r2SCAN + SOC run on rhombohedral dysprosium aluminoborate (R32), conduction electrons finished: highest power factor over relaxation time (300 K) = 13 ×10¹⁰ W/(m K² s), highest power factor over relaxation time (600 K) = 17 ×10¹⁰ W/(m K² s), highest power factor over relaxation time (900 K) = 16 ×10¹⁰ W/(m K² s)
r2SCAN + SOC run on tetragonal Cs2H4Mg (I4/mmm), conduction electrons finished: highest power factor over relaxation time (with a coefficient of at least 100 microvolt per K, 300 K) = 13 ×10¹⁰ W/(m K² s)
HSE06 + SOC run on monoclinic rubidium cobalticyanide (P2_1/c), conduction electrons (remark: The electrons are so heavy that they may hop rather than move in bands, which the calculation assumes) finished: highest power factor over relaxation time (300 K) = 2.5 ×10¹⁰ W/(m K² s), highest power factor over relaxation time (600 K) = 1.9 ×10¹⁰ W/(m K² s), highest power factor over relaxation time (900 K) = 2.2 ×10¹⁰ W/(m K² s)
r2SCAN + SOC run on rhombohedral Ge3SnTe4 (R3m), conduction electrons (remark: The undoped crystal's own electrons and holes change the coefficient by 10 μV/K or more up to 10¹⁸ per cm³ at 300 K, up to 10¹⁹ at 600 K and up to 10²⁰ at 900 K, and the second set's often at heavier doping and lower temperature too. Those values, of which some even have their sign reversed, hang on the gap, and on giving electrons and holes the same relaxation time. r2SCAN usually makes a gap too narrow. HSE06 gives these bands a gap of 0.17 eV) finished: highest power factor over relaxation time (with a coefficient of at least 100 microvolt per K, 300 K) = 5.9 ×10¹⁰ W/(m K² s)
HSE06 + SOC run on rhombohedral As4Ga4HgSe (R3m), hole-type charge carriers finished: highest power factor over relaxation time (with a coefficient of at least 100 microvolt per K, 300 K) = 3.2 ×10¹⁰ W/(m K² s)
HSE06 + SOC run on RhPO4 (Imma), electrons finished: highest power factor over relaxation time (300 K) = 27 ×10¹⁰ W/(m K² s), highest power factor over relaxation time (600 K) = 36 ×10¹⁰ W/(m K² s), highest power factor over relaxation time (900 K) = 37 ×10¹⁰ W/(m K² s)
r2SCAN + SOC run on CuAu-I AlAs2In, conduction electrons finished: highest power factor over relaxation time (300 K) = 4.4 ×10¹⁰ W/(m K² s), highest power factor over relaxation time (600 K) = 21 ×10¹⁰ W/(m K² s), highest power factor over relaxation time (900 K) = 51 ×10¹⁰ W/(m K² s)
HSE06 + SOC run on tetragonal CdHgTe2 (P-4m2), hole-type charge carriers finished: highest power factor over relaxation time (with a coefficient of at least 100 microvolt per K, 900 K) = 28 ×10¹⁰ W/(m K² s)
r2SCAN + SOC run on monoclinic C4N5Rb (P2_1/c), hole-type charge carriers (remark: The holes are so heavy that they may hop rather than move in bands, which the calculation assumes) finished: highest power factor over relaxation time (300 K) = 1.9 ×10¹⁰ W/(m K² s), highest power factor over relaxation time (600 K) = 1.6 ×10¹⁰ W/(m K² s)
r2SCAN + SOC run on Cu2HgGeSeS3 (Cm), electrons (remark: The undoped crystal's own electrons and holes change the coefficient by 10 μV/K or more up to 10¹⁸ per cm³ at 600 K and up to 10¹⁹ at 900 K, and the second set's often at heavier doping and lower temperature too. Those values hang on the gap, and on giving electrons and holes the same relaxation time. r2SCAN usually makes a gap too narrow. HSE06 gives these bands a gap of 0.95 eV) finished: highest power factor over relaxation time (with a coefficient of at least 100 microvolt per K, 300 K) = 0.97 ×10¹⁰ W/(m K² s), highest power factor over relaxation time (with a coefficient of at least 100 microvolt per K, 600 K) = 3.1 ×10¹⁰ W/(m K² s)
r2SCAN + SOC run on monoclinic lanthanum oxysulphate (C2/c), conduction electrons finished: highest power factor over relaxation time (with a coefficient of at least 100 microvolt per K, 300 K) = 5.7 ×10¹⁰ W/(m K² s)
r2SCAN + SOC run on orthorhombic FO4PSn (Pnma), conduction electrons finished: highest power factor over relaxation time (300 K) = 3.0 ×10¹⁰ W/(m K² s), highest power factor over relaxation time (600 K) = 8.3 ×10¹⁰ W/(m K² s), highest power factor over relaxation time (900 K) = 15 ×10¹⁰ W/(m K² s)
r2SCAN + SOC run on post-aragonite barium carbonate, hole-type charge carriers finished: highest power factor over relaxation time (300 K) = 13 ×10¹⁰ W/(m K² s), highest power factor over relaxation time (600 K) = 30 ×10¹⁰ W/(m K² s), highest power factor over relaxation time (900 K) = 39 ×10¹⁰ W/(m K² s)
HSE06 + SOC run on orthorhombic strontium dihydroxide (Pnma), hole-type charge carriers finished: highest power factor over relaxation time (300 K) = 11 ×10¹⁰ W/(m K² s), highest power factor over relaxation time (600 K) = 20 ×10¹⁰ W/(m K² s), highest power factor over relaxation time (900 K) = 23 ×10¹⁰ W/(m K² s)
HSE06 + SOC run on BaSr2CaSb2O (I4mm), electrons finished: highest power factor over relaxation time (300 K) = 2.7 ×10¹⁰ W/(m K² s), highest power factor over relaxation time (600 K) = 7.2 ×10¹⁰ W/(m K² s), highest power factor over relaxation time (900 K) = 12 ×10¹⁰ W/(m K² s)
HSE06 + SOC run on tetragonal AsGa4Sb3 (I-42m), conduction electrons finished: highest power factor over relaxation time (300 K) = 5.7 ×10¹⁰ W/(m K² s), highest power factor over relaxation time (600 K) = 25 ×10¹⁰ W/(m K² s), highest power factor over relaxation time (900 K) = 57 ×10¹⁰ W/(m K² s)